Calculated properties

At the r²SCAN level, CaFe₂Ni₃ (P6/mmm, #191) shows a magnetisation of 1.03 T and a spin polarisation at Fermi level of -37 %.

At the HSE06 level, V_Sn in HfSnS₃ (Pnma, #62) shows a transition level above valence band (0/-2) of 0.60 eV and a transition level below conduction band (0/-2) of 1.07 eV.